r2SCAN meta-GGA gives BaMg2P2 (barium magnesium phosphide) (space group I4/mmm, no. 139) a unit cell volume (10 atoms) of 240.4 Å³. r2SCAN meta-GGA gives Pa5PuN6 (space group C2/m) a unit cell volume of 362.6 Å³ and a number of atoms in the cell of 24.